- PbV(PO4)2 in C2/m: r2SCAN+U phosphorus electric field gradient (Vzz) -2.86 ×10²¹ V/m², (Vxx − Vyy)/Vzz at the P site 0.69
- Sr2Pd3AgGe4 in #115: DFT (r2SCAN) strontium electric field gradient (Vzz) 1.53 ×10²¹ V/m², (Vxx − Vyy)/Vzz at the Sr site 0.40, unsigned quadrupole coupling constant (QCC) of Sr 11.2 MHz, highest ν_NQR(Sr) 1.85 MHz, silver electric field gradient (Vzz) 3.47 ×10²¹ V/m², (Vxx − Vyy)/Vzz at the Ag site 0.00